Calculated properties

GFN1-xTB (tight binding) predicts that beta1-Ni3Si (-1.6% uniaxial deformation along [111]) has an atomic volume of 13 Å³/atom.
r²SCAN+rVV10 gives the (102) surface of LuNiC2 [Amm2] (no spin) a γ_surf of 2.1 J m-2.
DFT-r2SCAN gives Be2GaPTe2 [P3m1] an atomic volume of 22 Å³/atom.
DFT-HSE06 gives cubic BaSrScNbO6 [F-43m] an atomic volume of 14 Å³/atom.